{"compound": "PtCrO2", "space_group": "C2/m, no. 12", "method": "DFT-LDA", "net magnetic moment per f.u. [μB]": 0.00}
{"compound": "Cs4Hf3Se14", "space_group": "C2/c, no. 15", "method": "r²SCAN+rVV10", "net magnetic moment per f.u. [μB]": 0.00}